{"formula": "Ni3Pd2Cu3", "sg": "R-3m", "case": "double counting: fixed, bands: r2scan, kelvin: 600", "xc": "r2SCAN+DMFT at 600 K with a fixed double counting", "proportion of states on the magnetic ions at the poorer edge of the DMFT band gap, defined as 0 if the gap is absent or set by a broad band [%]": 0.00, "electronic heat capacity coefficient by DMFT [mJ/(mol K²)]": 38.4}
{"formula": "V2CrNi", "sg": "P4_2/mmc", "case": "double counting: fixed, bands: pbesol, kelvin: 600", "xc": "PBEsol+DMFT at 600 K with a fixed double counting", "proportion of states on the magnetic ions at the poorer edge of the DMFT band gap, defined as 0 if the gap is absent or set by a broad band [%]": 0.00, "electronic heat capacity coefficient by DMFT [mJ/(mol K²)]": 32.8}
{"formula": "Mn2CrTiTe6", "sg": "R3", "xc": "r2SCAN+rVV10", "distance to the convex hull [meV atom⁻¹]": 57, "atomization energy per atom [eV atom⁻¹]": 3.60, "electronic density of states at the Fermi level N(EF) [per eV per atom]": 0.35, "band value of the electronic specific heat coefficient [mJ/(mol K²)]": 8.3, "density [g/cm3]": 6.23, "formation energy per atom including spin-orbit coupling [eV atom⁻¹]": -0.536}
{"formula": "SrCdO2", "sg": "R-3m", "xc": "GGA-PBEsol", "S_298.15 [J/(mol K)]": 111.16, "average high-frequency dielectric constant": 4.906, "directionally averaged long-wavelength refractive index": 2.215, "birefringence Δn (ne − no)": -0.078}
{"formula": "Cs2PdI2Cl4", "sg": "I4/mmm", "xc": "r2SCAN+rVV10", "vibrational entropy S_vib at T = 50 K [J/(mol K)]": 92.7, "vibrational entropy S_vib at T = 100 K [J/(mol K)]": 195.3, "vibrational entropy S_vib at T = 200 K [J/(mol K)]": 327.6, "vibrational entropy S_vib at T = 298 K [J/(mol K)]": 412.2, "vibrational entropy S_vib at T = 600 K [J/(mol K)]": 565.2, "vibrational entropy S_vib at T = 1000 K [J/(mol K)]": 679.5}
{"formula": "NdOsSi3", "sg": "I4mm", "xc": "r²SCAN", "remark": "4f levels left out", "distance to the convex hull [meV atom⁻¹]": 17, "electronic density of states at the Fermi level N(EF) [per eV per atom]": 0.34, "band value of the electronic specific heat coefficient [mJ/(mol K²)]": 4.05, "density [g/cm3]": 7.78, "formation energy per atom including spin-orbit coupling [eV atom⁻¹]": -0.644}
{"formula": "InScO3", "sg": "R3c", "xc": "GGA-PBEsol", "CP(T = 300 K) [J/(mol K)]": 99.55, "S_298.15 [J/(mol K)]": 96.65, "directionally averaged long-wavelength refractive index": 2.191, "birefringence Δn (ne − no)": -0.069}
{"formula": "Hf4NbS8Te2", "sg": "P3m1", "xc": "PBEsol+DMFT", "Sommerfeld coefficient γ [mJ/(mol K²)]": 13.14}
{"formula": "Ca3PdGa3Sn2", "sg": "P-62m", "xc": "PBEsol+DMFT", "Sommerfeld coefficient γ [mJ/(mol K²)]": 7.281}
{"formula": "ScCu8Zn4", "sg": "I4/mmm", "xc": "r²SCAN", "distance to the convex hull [meV atom⁻¹]": 55, "atomization energy per atom [eV atom⁻¹]": 3.27, "electronic density of states at the Fermi level N(EF) [per eV per atom]": 0.38, "band value of the electronic specific heat coefficient [mJ/(mol K²)]": 11.6, "density [g/cm3]": 7.93}
{"formula": "amorphous Ge21In20P12Se47", "xc": "r2SCAN+rVV10", "remark": "a learned potential made the glass", "phonon entropy Sph (T = 300 K) [k_B per atom]": 4.74, "zero-point vibrational energy [meV atom⁻¹]": 28.0}
{"formula": "Co3CuN", "sg": "Pm-3m", "xc": "r²SCAN", "CV at 50 K [J/(mol K)]": 19.5, "CV at 100 K [J/(mol K)]": 58.5, "CV at 200 K [J/(mol K)]": 90.0, "CV at 298 K [J/(mol K)]": 104.0, "CV at 600 K [J/(mol K)]": 118.0, "CV at 1000 K [J/(mol K)]": 122.0}